Simulation summary

formula; symmetry; method; unit-cell volume [Å³]; number of atoms in the cell; volume per atom [Å³]
ScZn3Ag4 intermetallic; Im-3m; PET-MAD-S 1.6 (machine-learned potential); 269.0; 16; 16.81